Simulation summary

Calculations on CoRh₄Al₅ in P4/mmm with r²SCAN yield a density of electronic states at εF of 0.21 per eV per atom.
Calculations on Co₈Zn in I4/mmm with r²SCAN yield a density of electronic states at εF of 0.60 per eV per atom.